1. PdPt2Zn3 in P4/mmm: DFT-r2SCAN relative increase in electrical resistivity with temperature at room temperature 0.35 % per K, electrical resistivity at 77 K 0.66 μΩ·cm, 8 nm wire resistivity at room temperature along the best of three axes 14 μΩ·cm, electronic mean free path λ at room temperature weighted by contribution to the current 35 nm, Drude scattering time τ at room temperature 26 fs, electronic thermal conductivity κ_e at room temperature estimated using the Wiedemann-Franz law 210 W/mK
2. Ge4Ho3Pd4 in Immm: DFT-r2SCAN relative increase in electrical resistivity with temperature at room temperature 0.35 % per K, electrical resistivity at 77 K 14 μΩ·cm, 8 nm wire resistivity at room temperature along the best of three axes 68 μΩ·cm, electronic mean free path λ at room temperature weighted by contribution to the current 3.4 nm, Drude scattering time τ at room temperature 7.0 fs, electronic thermal conductivity κ_e at room temperature estimated using the Wiedemann-Franz law 9.9 W/mK
3. AuCu3-type YIn3 in Pm-3m: DFT-r2SCAN relative increase in electrical resistivity with temperature at room temperature 0.35 % per K, electrical resistivity at 77 K 2.6 μΩ·cm, 8 nm wire resistivity at room temperature along the best of three axes 29 μΩ·cm, electronic mean free path λ at room temperature weighted by contribution to the current 9.5 nm, Drude scattering time τ at room temperature 8.6 fs, electronic thermal conductivity κ_e at room temperature estimated using the Wiedemann-Franz law 55 W/mK
4. MoB3 in R-3m: DFT-r2SCAN relative increase in electrical resistivity with temperature at room temperature 0.54 % per K, electrical resistivity at 77 K 0.91 μΩ·cm, 8 nm wire resistivity at room temperature along the best of three axes 55 μΩ·cm, electronic mean free path λ at room temperature weighted by contribution to the current 18 nm, Drude scattering time τ at room temperature 28 fs, electronic thermal conductivity κ_e at room temperature estimated using the Wiedemann-Franz law 38 W/mK
5. orthorhombic palladium monogermanide: DFT-r2SCAN relative increase in electrical resistivity with temperature at room temperature 0.35 % per K, electrical resistivity at 77 K 2.8 μΩ·cm, 8 nm wire resistivity at room temperature along the best of three axes 25 μΩ·cm, electronic mean free path λ at room temperature weighted by contribution to the current 11 nm, Drude scattering time τ at room temperature 12 fs, electronic thermal conductivity κ_e at room temperature estimated using the Wiedemann-Franz law 48 W/mK
6. Ge2LaMgPd in I-4m2: DFT-r2SCAN relative increase in electrical resistivity with temperature at room temperature 0.36 % per K, electrical resistivity at 77 K 3.6 μΩ·cm, 8 nm wire resistivity at room temperature along the best of three axes 44 μΩ·cm, electronic mean free path λ at room temperature weighted by contribution to the current 12 nm, Drude scattering time τ at room temperature 16 fs, electronic thermal conductivity κ_e at room temperature estimated using the Wiedemann-Franz law 36 W/mK
7. AuCu3-type Pd3Sc: DFT-r2SCAN relative increase in electrical resistivity with temperature at room temperature 0.36 % per K, electrical resistivity at 77 K 1.9 μΩ·cm, 8 nm wire resistivity at room temperature along the best of three axes 21 μΩ·cm, electronic mean free path λ at room temperature weighted by contribution to the current 16 nm, Drude scattering time τ at room temperature 18 fs, electronic thermal conductivity κ_e at room temperature estimated using the Wiedemann-Franz law 66 W/mK
8. LiNiH3 in Pm-3m: DFT-r2SCAN relative increase in electrical resistivity with temperature at room temperature 0.67 % per K, electrical resistivity at 77 K 0.12 μΩ·cm, 8 nm wire resistivity at room temperature along the best of three axes 8.1 μΩ·cm, electronic mean free path λ at room temperature weighted by contribution to the current 33 nm, Drude scattering time τ at room temperature 35 fs, electronic thermal conductivity κ_e at room temperature estimated using the Wiedemann-Franz law 210 W/mK
9. Cu3In2PdZr2 in P-4m2: DFT-r2SCAN relative increase in electrical resistivity with temperature at room temperature 0.35 % per K, electrical resistivity at 77 K 3.7 μΩ·cm, 8 nm wire resistivity at room temperature along the best of three axes 33 μΩ·cm, electronic mean free path λ at room temperature weighted by contribution to the current 11 nm, Drude scattering time τ at room temperature 16 fs, electronic thermal conductivity κ_e at room temperature estimated using the Wiedemann-Franz law 38 W/mK